Computed values

formula & space group & functional & result \\
\hline
Cs$_{3}$PtO$_{4}$ & I4/mmm, #139 & r2SCAN meta-GGA & density of states effective mass for electrons 6.5 m_e; effective density of states at the conduction band edge at 300 K 4.2e+20 cm⁻³; E(next same-spin CB) − E(lowest CB) 0.00 eV; hole effective mass m$_{h}$* 7.7 m_e; hole density-of-states effective mass 5.7 m_e; effective valence band density of states (300 K) 3.4e+20 cm⁻³ \\
Ni$_{6}$OF$_{11}$ & Amm2, #38 & r2SCAN+U & density of states effective mass for electrons 4.2 m_e; effective density of states at the conduction band edge at 300 K 2.1e+20 cm⁻³; E(next same-spin CB) − E(lowest CB) 2.69 eV; energy distance to the bottom of the conduction band of opposite spin 3.27 eV; hole effective mass m$_{h}$* 2.2 m_e; hole density-of-states effective mass 3.1 m_e \\
Cs$_{3}$Ce$_{2}$BiTe$_{6}$ & C2/m, #12 & r2SCAN+rVV10 & density of states effective mass for electrons 16 m_e; effective density of states at the conduction band edge at 300 K 1.6e+21 cm⁻³; E(next same-spin CB) − E(lowest CB) 0.00 eV; hole density-of-states effective mass 24 m_e; effective valence band density of states (300 K) 2.9e+21 cm⁻³; valence-band separation E$_{v1}$ − E$_{v2}$ within the VBM spin channel 0.01 eV \\
Ho$_{2}$(CO$_{3}$)(OH)$_{4}$ & P2$_{1}$/c, #14 & r2SCAN+rVV10 & density of states effective mass for electrons 0.64 m_e; effective density of states at the conduction band edge at 300 K 1.3e+19 cm⁻³; energy difference between the first and second conduction bands 0.29 eV; hole effective mass m$_{h}$* 8.2 m_e; hole density-of-states effective mass 11 m_e; effective valence band density of states (300 K) 9.5e+20 cm⁻³ \\
C12H24CaCl2N6O7 & C2 & r2SCAN+rVV10 & density of states effective mass for electrons 8.6 m_e; effective density of states at the conduction band edge at 300 K 6.3e+20 cm⁻³; energy difference between the first and second conduction bands 0.00 eV; hole effective mass m$_{h}$* 4.2 m_e; hole density-of-states effective mass 11 m_e; effective valence band density of states (300 K) 8.8e+20 cm⁻³ \\
Dy4Si2O7S3 & I41/amd & r2SCAN meta-GGA & density of states effective mass for electrons 1.6 m_e; effective density of states at the conduction band edge at 300 K 5.2e+19 cm⁻³; energy difference between the first and second conduction bands 0.20 eV; hole effective mass m$_{h}$* 3.7 m_e; hole density-of-states effective mass 2.6 m_e; effective valence band density of states (300 K) 1e+20 cm⁻³ \\
Zn$_{2}$Pt$_{3}$O$_{8}$ & C2/m, #12 & r2SCAN meta-GGA & density of states effective mass for electrons 2.4 m_e; effective density of states at the conduction band edge at 300 K 9.4e+19 cm⁻³; energy difference between the first and second conduction bands 0.67 eV; hole effective mass m$_{h}$* 1.7 m_e; hole density-of-states effective mass 1.9 m_e; effective valence band density of states (300 K) 6.7e+19 cm⁻³ \\
MnFe$_{2}$Sb$_{2}$(PO$_{4}$)$_{6}$ & R-3, #148 & r2SCAN+U & density of states effective mass for electrons 15 m_e; effective density of states at the conduction band edge at 300 K 1.4e+21 cm⁻³; E(next same-spin CB) − E(lowest CB) 0.00 eV; energy distance to the bottom of the conduction band of opposite spin 1.30 eV; hole effective mass m$_{h}$* 6.5 m_e; hole density-of-states effective mass 6.7 m_e \\
TlAgV$_{2}$O$_{6}$ & C2/c, #15 & r2SCAN meta-GGA & density of states effective mass for electrons 14 m_e; effective density of states at the conduction band edge at 300 K 1.4e+21 cm⁻³; energy difference between the first and second conduction bands 0.00 eV; hole effective mass m$_{h}$* 14 m_e; hole density-of-states effective mass 16 m_e; effective valence band density of states (300 K) 1.6e+21 cm⁻³ \\
C22H30Cl4N8Pd & P-1 & r2SCAN+rVV10 & density of states effective mass for electrons 17 m_e; effective density of states at the conduction band edge at 300 K 1.8e+21 cm⁻³; energy difference between the first and second conduction bands 1.36 eV; hole density-of-states effective mass 16 m_e; effective valence band density of states (300 K) 1.7e+21 cm⁻³; energy separation between the two highest valence bands 0.04 eV \\
Sr3ReH7 & P63/mmc & r2SCAN meta-GGA & density of states effective mass for electrons 2.2 m_e; effective density of states at the conduction band edge at 300 K 8.1e+19 cm⁻³; energy difference between the first and second conduction bands 0.34 eV; hole effective mass m$_{h}$* 3.6 m_e; hole density-of-states effective mass 6.0 m_e; effective valence band density of states (300 K) 3.7e+20 cm⁻³ \\
K2CoH5 & P4/mmm & r2SCAN meta-GGA & density of states effective mass for electrons 6.5 m_e; effective density of states at the conduction band edge at 300 K 4.1e+20 cm⁻³; energy difference between the first and second conduction bands 1.86 eV; hole effective mass m$_{h}$* 19 m_e; hole density-of-states effective mass 35 m_e; effective valence band density of states (300 K) 5.2e+21 cm⁻³ \\
NdCrOS$_{2}$ & C2/m, #12 & r2SCAN meta-GGA & density of states effective mass for electrons 2.5 m_e; effective density of states at the conduction band edge at 300 K 9.7e+19 cm⁻³; E(next same-spin CB) − E(lowest CB) 0.45 eV; energy distance to the bottom of the conduction band of opposite spin 0.42 eV; hole effective mass m$_{h}$* 0.41 m_e; hole density-of-states effective mass 0.44 m_e \\
PrBiO2Cl2 & P4mm & r2SCAN meta-GGA & density of states effective mass for electrons 0.34 m_e; effective density of states at the conduction band edge at 300 K 5e+18 cm⁻³; energy difference between the first and second conduction bands 2.20 eV; hole effective mass m$_{h}$* 1.8 m_e; hole density-of-states effective mass 6.0 m_e; effective valence band density of states (300 K) 3.7e+20 cm⁻³ \\
Ag3PS3 & R3c & r2SCAN meta-GGA & density of states effective mass for electrons 1.1 m_e; effective density of states at the conduction band edge at 300 K 2.8e+19 cm⁻³; energy difference between the first and second conduction bands 0.50 eV; hole effective mass m$_{h}$* 0.58 m_e; hole density-of-states effective mass 0.62 m_e; effective valence band density of states (300 K) 1.2e+19 cm⁻³ \\
KCoAu$_{3}$(CN)$_{6}$ & P312, #149 & r2SCAN meta-GGA & density of states effective mass for electrons 3.8 m_e; effective density of states at the conduction band edge at 300 K 1.9e+20 cm⁻³; E(next same-spin CB) − E(lowest CB) 0.79 eV; energy distance to the bottom of the conduction band of opposite spin 0.68 eV; hole effective mass m$_{h}$* 3.7 m_e; hole density-of-states effective mass 3.6 m_e \\